Computed values

O7 P2 V1 in P-1, #2 by HSE => calculated lowest direct bandgap 2.96 eV